Simulation summary

compound & symmetry & theory & formation energy [eV per atom] \\
\hline
tetragonal MgPdSn & P4/nmm & r2SCAN meta-GGA & -0.5 \\
hexagonal Zn₂Al & P6₃/mmc & r2SCAN meta-GGA & 0.0 \\